Task: estimate the r2SCAN+rVV10 with HSE06 band edges result for the LiRhO$_2$(10$\bar{1}$4) [R$\bar{3}$m]/MgS(100) [Fm$\bar{3}$m] heterointerface, coincidence cell 2.
Answer: valence offset (film less substrate) 0.245 eV and conduction offset (film less substrate) -0.207 eV

Q: What does r2SCAN+rVV10 give for cobalt scandium bromide (CoSc$_7$Br$_{12}$) (R$\bar{3}$, no. 148)?
A: The mean electron effective mass is 10.00 m_e.

Task: estimate the r²SCAN result for AgCuSO$_4$ (I$\bar{4}$, no. 82).
Answer: formation energy -0.94 eV/atom

Q: What does r²SCAN give for InMnLa3S7 (P6_3) (absolute temperature 600 K)?
A: The frequency below which heat is carried (50%) is 32 cm-1 and the frequency below which heat is carried (90%) is 72 cm-1.